Calculated properties

According to GGA-PBEsol, cubic KNaCaSn (F-43m) has a unit-cell volume of 479.0 Å³ and a number of formula units Z of 4.
At the r2SCAN+rVV10 level, triclinic C17H16O2S (P-1) shows a cell volume (Z = 2) of 658.1 Å³.
At the GGA-PBEsol level, LaLu3W6O24 (P1) shows a unit cell volume (Z = 1) of 455.3 Å³ and a volume per atom of 13.39 Å³.
At the GGA-PBEsol level, monoclinic Ag3Cu5O4 (C2) shows a volume of the conventional unit cell (24 atoms) of 345.1 Å³.
At the r²SCAN level, monoclinic MgCrS2 (C2/c) shows a volume of the unit cell (16 atoms) of 276.6 Å³ and a volume per atom of 17.29 Å³.
At the HSE level, orthorhombic SrHN (Pnma) (remark: doubtful: it relaxed to a cell whose proportions differ from the given one's by over 8%) shows a volume of the unit cell of 173.8 Å³ and a number of formula units Z of 4.
At the r²SCAN level, cubic RhSi (Pm-3m) shows a unit cell volume (2 atoms) of 25.72 Å³ and a volume per atom of 12.86 Å³.
According to MACE-MPA-0 (machine-learned potential), monoclinic InGa4Sb5 (Cm) has a cell volume of 619.7 Å³, a number of formula units Z of 2 and a volume per atom of 30.99 Å³.
According to PET-OMAD-S (machine-learned potential), cubic Mg4Hf4Cu3AgIn4 (P-43m) has a volume of the unit cell (Z = 1) of 299.6 Å³ and a volume per atom of 18.73 Å³.
According to mBEEF, tetragonal Hf3ZrN4 (P4/mmm) has a unit cell volume of 91.56 Å³ and a number of atoms in the cell of 8.
At the r²SCAN level, Mg5PdAg6 (Immm) shows a unit cell volume of 420.5 Å³ and a number of formula units Z of 2.
According to r²SCAN, orthorhombic NiCu6Ru2 (Immm) has a unit-cell volume (Z = 2) of 216.1 Å³.
According to PBE+D3(BJ), orthorhombic Al2AsNO8 (P222) has a volume of the unit cell of 172.9 Å³ and a number of atoms in the cell of 12.
At the DFT-LDA level, Y3Cu5 (Cmcm) shows a conventional cell volume of 569.3 Å³, a number of atoms in the cell of 32 and a volume per atom of 17.79 Å³.
At the r2SCAN+SOC level, hexagonal Zr3Rh2Ga4 (P-6) shows a unit cell volume of 154.5 Å³ and a number of formula units Z of 1.
At the r²SCAN level, cubic LiAuSi (F-43m) shows a volume of the conventional unit cell of 201.4 Å³, a number of atoms in the cell of 12 and a volume per atom of 16.78 Å³.